Simulation summary

Q: What does r²SCAN give for ordered Mg0.75Zn0.25O [Pmmm]?
A: The hull distance is 23 meV/atom, the atomisation energy per atom is 4.86 eV atom⁻¹ and the density ρ is 4.47 g/cm^3.

Q: What does r²SCAN give for Ga2Al3BSb2As4 [Cm]?
A: The V/N is 23.3 Å³/atom.

Q: What does r²SCAN+SOC give for valence-band holes in LaYS2F2 [P4mm]?
A: The highest power factor normalised by the relaxation time at 300 K is 13 ×10¹⁰ W/(m K² s), the highest power factor normalised by the relaxation time at 600 K is 39 ×10¹⁰ W/(m K² s) and the highest power factor normalised by the relaxation time at 900 K is 62 ×10¹⁰ W/(m K² s).

Q: What does r²SCAN give for LiMoPO [Pmma] (-1.2% biaxial strain in the (100) plane)?
A: The V/N is 14.0 Å³/atom.

Q: What does r²SCAN give for PbGaNpO5 [C2/c]?
A: The effective mass of electrons is 4.00 m_e.

Q: What does r²SCAN give for the Sr-Ca-Zn compound Sr4Ca3Zn2 [C2/m] (remark: metallic, and in good metals electrons carry most of the heat)?
A: The Pugh's ratio B/G is 2.53, the longitudinal sound velocity is 3.13 km/s, the sound velocity v_T (shear mode) is 1.59 km/s, the average sound velocity is 1.78 km/s, the characteristic Debye temperature Θ is 153 K and the minimum lattice thermal conductivity is 0.29 W m⁻¹ K⁻¹.

Task: estimate the HSE result for Ca3SnTe4 [P4/mmm] (temperature: 300).
Answer: highest principal lattice thermal conductivity at 300 K from the Peierls–Boltzmann equation with the HSE06 hybrid functional 2.59 W m⁻¹ K⁻¹, directionally averaged lattice thermal conductivity κ_L of the isotopically pure crystal at 300 K from the HSE06 phonon BTE 2.18 W m⁻¹ K⁻¹, relative weight of the four-phonon channel in the scattering of phonons that carry heat, from HSE06-based Boltzmann transport at 300 K 26.1 %, phonon MFP at 50% of cumulative κ_L at 300 K from the HSE06 Boltzmann transport equation 7.0 nm, BTE-calculated a-axis lattice thermal conductivity κ_L at T = 300 K at the HSE06 level 2.59 W m⁻¹ K⁻¹ and b-axis lattice thermal conductivity at 300 K (HSE06, phonon BTE) 2.59 W m⁻¹ K⁻¹

Task: estimate the r²SCAN result for Al2IrO6 [P321].
Answer: density ρ 6.69 g/cm^3 and atomisation energy per atom 5.57 eV atom⁻¹

Q: What does r²SCAN give for the Tm-Ni-Al compound TmNiAl4 [Cmcm]?
A: The average interband ε₂ between 800 and 2500 nm is 38.

Task: estimate the r²SCAN+rVV10 shifted to the HSE06 gap result for rubidium telluride [P6_3/mmc].
Answer: refractive index in the long-wavelength limit 2.06, high-frequency dielectric constant ε_∞ 4.23, RI at 589 nm 2.21, birefringence in the long-wavelength limit 0.053, Δn at 589 nm 0.053 and optical absorption edge at 1 μm⁻¹ (direct transitions only) 2.80 eV

Task: estimate the DFT-LDA result for a neutral Sn monovacancy (V(Sn)) in chromium tin oxide CrSnO2 [P6_3/mmc] (32-atom cell) (remark: doubtful).
Answer: electronic density of states near the Fermi level (within about 0.4 eV) 0.347 states/eV per atom and spin polarisation of the electronic states near the Fermi level 64.79 %

Task: estimate the r²SCAN result for lithium cadmium borate [P-1].
Answer: C24 12.1 GPa, C25 2.6 GPa, C26 3.8 GPa, C34 2.6 GPa, C35 2.4 GPa and C36 6.2 GPa

Q: What does MVS give for the (010) surface of scandium selenide Sc6Se5 [C2/m] (11.3 Å film)?
A: The electronic density of states near the Fermi level (within about 0.2 eV) is 0.705 states/eV per atom.

Task: estimate the vdW-DF3-opt2 result for α-beryllium hydride.
Answer: elastic modulus C33 92.9 GPa, elastic modulus C44 33.7 GPa and elastic modulus C66 24.3 GPa

Q: What does r²SCAN give for TaPd8Zn2 [C2/m]?
A: The shortest Pd–Zn bond length is 2.60 angstrom and the shortest Ta–Pd bond length is 2.68 angstrom.

Q: What does r²SCAN+SOC give for C8H24MnN2Se10Sn4 [I-4]?
A: The MAE density is -0.028 MJ/m³ and the MAE is -0.13 meV per magnetic atom.

Q: What does HISS give for the Zr-Ag-Au-In compound Zr8AgAuIn2 [C2/m]?
A: The computed E_g is 0.00 eV.

Q: What does r²SCAN+U give for the barium manganese tantalum oxide Ba2MnTaO6 [I4/mmm]?
A: The O 2p orbital occupancy per atom is 5.1 and the mean energy of the filled oxygen 2p states measured from the valence band edge is -2.82 eV.

Task: estimate the r²SCAN result for PrBS3 [Pna21].
Answer: C11 67.3 GPa, C12 53.0 GPa, C13 47.9 GPa, C22 90.7 GPa, C23 40.3 GPa and C33 97.4 GPa

Q: What does PBEsol+DMFT give for W at the Ni position (W(Ni)) in 2H-barium nickelate [P6_3/mmc] (1 in 6)?
A: The largest paramagnetic-state d-shell local moment at long times is 0.906 μB and the largest instantaneous d-shell magnetic moment is 1.327 μB.

Q: What does r²SCAN+rVV10 with HSE06 band edges give for Ag(111) [Fm-3m] on top of Mg2Sn(111) [Fm-3m] (remark: this method failed a lab check: a barrier's change between two metals on one substrate)?
A: The E_c − E_F at the interface is 0.05 eV and the E_F − E_v at the interface is -0.01 eV.

Q: What does PET-OMat-S+D3(BJ) (machine-learned potential) give for ordered InTeBr0.5I0.5 [Cm]?
A: The ΔH_f is -0.58 eV atom⁻¹.

Task: estimate the r²SCAN+rVV10 result for Tm2CBrCl [P3m1].
Answer: shortest Tm–C bond length 2.47 angstrom, shortest Tm–Cl bond length 2.71 angstrom and shortest Tm–Br bond length 2.84 angstrom

Q: What does r²SCAN give for CaAu2(SO4)4 [C2/m] (at 600 K)?
A: The Λ_median of heat-carrying phonons is 4.6 nm, the median group speed of heat-conducting phonon modes is 2.1 km/s and the median heat-carrier lifetime is 2.2 ps.